Computed values

Boltzmann equation in r²SCAN+rVV10 predicts that PoSe₂ (space group P3̄m1) (temperature: 300) has an average lattice thermal conductivity at 300 K (r2SCAN+rVV10) of 4.68 W m-1 K-1, a lowest directional κL at 300 K (r2SCAN, phonon BTE) of 1.47 W m-1 K-1, a κL anisotropy (max/min) at 300 K from the r²SCAN phonon BTE of 4.28, a mean relative spectral width of the phonon modes at 300 K from Boltzmann transport theory at the r²SCAN level of 2.34 % and a relative coherence contribution to the lattice thermal conductivity at 300 K (BTE, r2SCAN) of 1.61 %. Boltzmann equation in r²SCAN+rVV10 gives Tb₂MnO₈P (space group I4̄m2) (temperature: 300) (remark: without scattering by spins) an average lattice thermal conductivity at 300 K (r2SCAN+rVV10) of 10.1 W m-1 K-1, a lowest directional κL at 300 K (r2SCAN, phonon BTE) of 9.37 W m-1 K-1 and a κL anisotropy (max/min) at 300 K from the r²SCAN phonon BTE of 1.25. Boltzmann equation in r²SCAN+rVV10 predicts that W₂SiS₆ (space group Aem2) (temperature: 300) has an average lattice thermal conductivity at 300 K (r2SCAN+rVV10) of 14.5 W m-1 K-1, a mean relative spectral width of the phonon modes at 300 K from Boltzmann transport theory at the r²SCAN level of 3.26 % and a relative coherence contribution to the lattice thermal conductivity at 300 K (BTE, r2SCAN) of 2.62 %.